PET-OMat-S (machine-learned potential) run on lithium aluminum disulfide (LiAlS2) (R-3m) finished: unit-cell volume (hexagonal axes) = 236.6 Å³, number of formula units Z = 3, volume per atom = 19.71 Å³